Computed values

## C (Fd-3m)
r²SCAN results
unit-cell volume: 45.00 Å³
number of atoms in the cell: 8
volume per atom: 5.625 Å³

## Mg5HfAl2B4 (P-6m2)
GGA-PBEsol results
conventional cell volume: 181.7 Å³
number of formula units Z: 1

## ZrV₃B₈ (P6/mmm, no. 191)
TM results
volume of the conventional unit cell (Z = 1): 99.63 Å³
volume per atom: 8.303 Å³

## dicalcium germanide (Ca₂Ge) (Pnma, no. 62)
r²SCAN+rVV10 results
unit cell volume: 328.6 Å³
number of formula units Z: 4